First-principles data

With r2SCAN, we obtain for Tb3ONSe2 (C2/m) (at 300 K) a lattice thermal conductivity within one 100 nm grain (a) of 2.3 W/(m K), a lattice thermal conductivity within one 100 nm grain (b) of 4.8 W/(m K) and a lattice thermal conductivity within one 100 nm grain (c) of 2.0 W/(m K). Calculations on RhSbS3 (Pnma) (at 300 K) with r2SCAN yield a lattice thermal conductivity within one 100 nm grain (a) of 1.4 W/(m K), a lattice thermal conductivity within one 100 nm grain (b) of 8.2 W/(m K) and a lattice thermal conductivity within one 100 nm grain (c) of 1.2 W/(m K). Calculations on Ba₂MgSbAs (Cmc2₁) (at 600 K) with r2SCAN+rVV10 yield a lattice thermal conductivity within one 100 nm grain (a) of 0.73 W/(m K), a lattice thermal conductivity within one 100 nm grain (b) of 0.41 W/(m K) and a lattice thermal conductivity within one 100 nm grain (c) of 0.61 W/(m K). With r2SCAN, we obtain for BaLa₂IrO₆(O₂) (P2/m) (at 300 K) a lattice thermal conductivity within one 100 nm grain (a) of 2.4 W/(m K), a lattice thermal conductivity within one 100 nm grain (b) of 3.1 W/(m K) and a lattice thermal conductivity within one 100 nm grain (c) of 1.9 W/(m K). Calculations on MgMn(CO3)2 (R-3) (at 300 K) with r2SCAN+U yield a lattice thermal conductivity within one 100 nm grain (a) of 7.0 W/(m K), a lattice thermal conductivity within one 100 nm grain (b) of 7.0 W/(m K) and a lattice thermal conductivity within one 100 nm grain (c) of 5.4 W/(m K). With r2SCAN+rVV10, we obtain for TeSeF (P-1) (at 300 K) (remark: metallic, and in good metals electrons carry most of the heat; the lattice part leaves out scattering by electrons, so may be too high) a lattice thermal conductivity within one 100 nm grain (a) of 4.8 W/(m K), a lattice thermal conductivity within one 100 nm grain (b) of 1.3 W/(m K) and a lattice thermal conductivity within one 100 nm grain (c) of 1.4 W/(m K). With r2SCAN, we obtain for Hf2ZrNi4Bi2Sb2 (I-42m) (at 600 K) a lattice thermal conductivity within one 100 nm grain (a) of 2.4 W/(m K), a lattice thermal conductivity within one 100 nm grain (b) of 2.4 W/(m K) and a lattice thermal conductivity within one 100 nm grain (c) of 2.4 W/(m K). Calculations on CeS2 (Pnma) (at 300 K) with r2SCAN yield a lattice thermal conductivity within one 100 nm grain (a) of 2.2 W/(m K), a lattice thermal conductivity within one 100 nm grain (b) of 1.5 W/(m K) and a lattice thermal conductivity within one 100 nm grain (c) of 2.4 W/(m K).